Calculations on AlGaMn (P4/nmm) with r2SCAN yield an rms Fermi velocity of 6.57 10⁵ m/s, an unscreened plasma frequency along a of 5.87 eV, a plasma frequency ωp along b of 5.87 eV and a c-axis plasma frequency of 2.32 eV. Calculations on Zr5Te4 (I4/m) with r2SCAN yield an rms Fermi velocity of 3.00 10⁵ m/s, an unscreened plasma frequency along a of 2.50 eV, a plasma frequency ωp along b of 2.50 eV and a c-axis plasma frequency of 2.37 eV. Calculations on L12 Au3Cu with r2SCAN yield an rms Fermi velocity of 11.51 10⁵ m/s, an unscreened plasma frequency along a of 7.85 eV, a plasma frequency ωp along b of 7.85 eV and a c-axis plasma frequency of 7.85 eV.